Task: estimate the r²SCAN+rVV10 result for Pt2Se in Pm-3n.
Answer: magnetic moment per formula unit 0.00 μB

Q: What does DFT-r2SCAN give for TaWC in P3m1?
A: The magnetic moment per formula unit is 0.00 μB.

Q: What does DFT-r2SCAN give for tetragonal Fe2Ga5InY8 in I4/mmm (remark: another spin order may be lower)?
A: The magnetic moment per formula unit is 2.92 μB.

Q: What does DFT-r2SCAN give for orthorhombic B2Fe2Ta in Pmc2_1?
A: The magnetic moment per formula unit is 0.00 μB.